First-principles data

Compound & Space group & Method & Average electron effective mass [m_e] \\
\hline
Be$_5$S$_4$Te & #119 & HSE06 hybrid DFT & 0.39 \\
NdH2I & R-3m & r²SCAN+rVV10 & 0.93 \\